DFT results

| compound | symmetry | method | result |
|---|---|---|---|
| MnCuSbO6 | P42nm | r²SCAN+U | C11 268 GPa; C12 193 GPa; C13 141 GPa; C33 453 GPa; C44 123 GPa; C66 204 GPa |
| Pd5BaAs2 | Immm | DFT (r2SCAN) | C11 133 GPa; C12 65.3 GPa; C13 67.0 GPa; C22 186 GPa; C23 61.3 GPa; C33 134 GPa |